Simulation summary

KHgAu(CN)3 (C2/m) by GGA-PBEsol -> volume of the unit cell 718.2 Å³, number of atoms in the cell 36
Sr2Li2CoO2S2 (I4/mmm) by GGA-PBEsol -> volume of the unit cell (18 atoms) 277.2 Å³
FeIr4 (C2/m) by PET-OMat-S (machine-learned potential) -> volume of the unit cell 138.1 Å³, number of formula units Z 2
Ta4AuC2 (P6_3/mmc) by GGA-PBEsol -> volume of the unit cell 197.5 Å³, number of formula units Z 2
CaAg9Sn2 (R-3m) by r²SCAN -> volume of the unit cell (hexagonal axes) 735.1 Å³, number of formula units Z 3
NaTaW2N4 (P6_3/mmc) by r2SCAN+rVV10 -> volume of the unit cell 168.3 Å³, number of formula units Z 2
TlHgSbBr6 (P312) by vdW-DF3-opt2 -> volume of the unit cell 317.9 Å³, number of formula units Z 1
Ca3MgO (Pm-3m) by AM05 -> volume of the unit cell 119.9 Å³, number of atoms in the cell 5
Ge3WN4 (Pmc21) by r²SCAN -> volume of the unit cell 1014 Å³, number of atoms in the cell 80
TiMo3W2PtAl (Pm) by r2SCAN-L -> volume of the unit cell (8 atoms) 125.0 Å³
CrSi2-type TaGe2 by GGA-PBEsol -> volume of the unit cell 142.6 Å³, number of formula units Z 3
NbBiCl (P3m1) by optB88-vdW -> volume of the unit cell 71.42 Å³, number of atoms in the cell 3, volume per atom 23.81 Å³
Sr2CaCu3O6 (P4/mmm) by r2SCAN+U -> volume of the unit cell 164.4 Å³, number of formula units Z 1
Sc2VAsO8 (I-4m2) by HSE -> volume of the unit cell 280.0 Å³, number of atoms in the cell 24
Sc2SbS (P-6m2) by PET-MAD-S 1.6 (machine-learned potential) -> volume of the unit cell (4 atoms) 87.44 Å³
Sb2S3 (R-3c) by r²SCAN (remark: doubtful: it relaxed to a cell whose proportions differ from the given one's by over 8%) -> volume of the unit cell (hexagonal axes) 843.8 Å³, number of atoms in the cell 30
Ni2Pd6Te (Immm) by r²SCAN -> volume of the unit cell (18 atoms) 268.4 Å³, volume per atom 14.91 Å³
ScPd3B (Pm-3m) by GGA-PBEsol -> volume of the unit cell 72.69 Å³, number of atoms in the cell 5
MgCu2TiTe4 (I-4) by MACE-MPA-0 (machine-learned potential) -> volume of the unit cell (16 atoms) 474.8 Å³, volume per atom 29.67 Å³
AuBe5-type ZrNi5 by GGA-PBEsol -> volume of the unit cell (Z = 4) 288.5 Å³
CsH (P63/mmc) by r2SCAN+rVV10 -> volume of the unit cell 120.5 Å³, number of atoms in the cell 4
Zr3Ga (Pm-3m) by GGA-PBEsol -> volume of the unit cell (Z = 1) 79.20 Å³, volume per atom 19.80 Å³
Hf2Zr2O (P-3m1) by GGA-PBEsol -> volume of the unit cell (5 atoms) 91.03 Å³, volume per atom 18.21 Å³
Ca3PbSe4 (P2/c) by r²SCAN -> volume of the unit cell (16 atoms) 433.8 Å³
Sr2HfPbO6 (Fm-3m) by GGA-PBE -> volume of the unit cell (40 atoms) 596.9 Å³, volume per atom 14.92 Å³
L12 Nb3Si by vdW-DF-C09 -> volume of the unit cell (Z = 1) 65.93 Å³
La5Ir2 (C2/c) by r²SCAN -> volume of the unit cell (28 atoms) 857.6 Å³, volume per atom 30.63 Å³
V2WTi2C5 (R-3m) by rev-vdW-DF2 -> volume of the unit cell (hexagonal axes) 290.0 Å³, number of formula units Z 3
Ca2ScAsO6 (Fm-3m) by MS-PBEl -> volume of the unit cell 471.7 Å³, number of formula units Z 4
NiZn3Mn8O16 (P-4m2) by PBE+U -> volume of the unit cell (28 atoms) 312.5 Å³
Y4Ni2C5 (Pmm2) by r²SCAN -> volume of the unit cell 156.1 Å³, number of formula units Z 1
Au5ZnAl2 (Cmmm) by SevenNet-l3i5 (machine-learned potential) (remark: doubtful: it relaxed to a cell whose proportions differ from the given one's by over 8%) -> volume of the unit cell (16 atoms) 270.2 Å³, volume per atom 16.89 Å³